Simulation summary

| compound | space group | system | theory | remark | result |
|---|---|---|---|---|---|
| monoclinic HfO<sub>2</sub> | P2<sub>1</sub>/c | nearest-neighbor La<sub>Hf</sub>–W<sub>Hf</sub> pair | r2SCAN | some electrons of La_Hf–W_Hf(-4) may be the host's own; some electrons of W_Hf(-3) may be the host's own | binding energy (positive if they attract) (La_Hf(-1) + W_Hf(-3) → La_Hf–W_Hf(-4)) 0.25 eV |
| low quartz (O<sub>2</sub>Si) | - | nearest-neighbor S<sub>O</sub>–F<sub>i</sub> pair | HSE06 | S_O–F_i(+3) can rearrange into a lower defect; S_O–F_i(+3) may not be converged; the host may rearrange around S_O–F_i(+3); S_O(+2) may not be converged; the host may rearrange around S_O(+2); F_i(+1) can rearrange into a lower defect; F_i can rearrange into a lower defect | binding energy (positive if they attract) (S_O(+2) + F_i(+1) → S_O–F_i(+3)) 2.18 eV |
| m-O<sub>2</sub>Zr | - | nearest-neighbor Sr<sub>Zr</sub>–Ti<sub>Zr</sub> pair | PBE0 | the host may rearrange around Sr_Zr–Ti_Zr(0); the host may rearrange around Sr_Zr(0) | binding energy (positive if they attract) (Sr_Zr(0) + Ti_Zr(0) → Sr_Zr–Ti_Zr(0)) 0.85 eV |
| 4H-CSi | - | nearest-neighbor C<sub>Si</sub>–F<sub>i</sub> pair | HSE06 | C_Si–F_i can rearrange into a lower defect | binding energy (positive if they attract) (C_Si(0) + F_i(-1) → C_Si–F_i(-1)) -0.20 eV |
| α-Al2O3 | R-3c | Ga on Al's site next to Mg on Al's site | r2SCAN | some electrons of Ga_Al–Mg_Al(-3) may be the host's own; some electrons of Ga_Al(-2) may be the host's own | binding energy (positive if they attract) (Ga_Al(-2) + Mg_Al(-1) → Ga_Al–Mg_Al(-3)) -0.73 eV |
| diamond cubic Si | Fd-3m | N on Si's site next to N on Si's site | r2SCAN | - | binding energy (positive if they attract) (N_Si(0) + N_Si(0) → N_Si–N_Si(0)) 2.49 eV |
| argutite (GeO<sub>2</sub>) | - | nearest-neighbor N<sub>O</sub>–v<sub>O</sub> pair | HSE06 | N_O–v_O(+4) may not be converged | binding energy (positive if they attract) (N_O(+2) + v_O(+2) → N_O–v_O(+4)) 0.19 eV |
| beta-Si3N4 | P63/m | Hf on Si's site next to O on N's site | HSE06 | some electrons of Hf_Si(-2) may be the host's own; the host may rearrange around O_N(-3); some electrons of O_N(-3) may be the host's own | binding energy (positive if they attract) (Fermi level at the conduction band's bottom) 0.76 eV |
| beta-Ga<sub>2</sub>O<sub>3</sub> | - | nearest-neighbor S<sub>O</sub>–Ga<sub>i</sub> pair | PBE0 | - | binding energy (positive if they attract) (S_O(0) + Ga_i(+1) → S_O–Ga_i(+1)) 0.23 eV |
| wurtzite GaN | P63mc | Fe on Ga's site next to a vacancy of N | HSE06 | - | binding energy (positive if they attract) (Fermi level at the valence band's top) 0.11 eV; binding energy (positive if they attract) (Fermi level at mid-gap) 0.16 eV; binding energy (positive if they attract) (Fermi level at the conduction band's bottom) 1.77 eV; binding energy (positive if they attract) (between neutral defects) 1.65 eV |
| GaInO<sub>4</sub>Zn | P2/m | nearest-neighbor Al<sub>Ga</sub>–v<sub>Zn</sub> pair, ordered alloy | HSE06 | the host may rearrange around Al_Ga–v_Zn(+1); a lower state of Al_Ga–v_Zn(+1) may be missing; Al_Ga–v_Zn can rearrange into a lower defect; the host may rearrange around v_Zn(+1); a lower state of v_Zn(+1) may be missing | binding energy (positive if they attract) (Al_Ga(0) + v_Zn(+1) → Al_Ga–v_Zn(+1)) 0.04 eV |
| CaF<sub>2</sub> | Fm-3m | nearest-neighbor Y<sub>Ca</sub>–H<sub>i</sub> pair | r2SCAN | the host may rearrange around Y_Ca–H_i(-1) | binding energy (positive if they attract) (Y_Ca(0) + H_i(-1) → Y_Ca–H_i(-1)) 0.62 eV |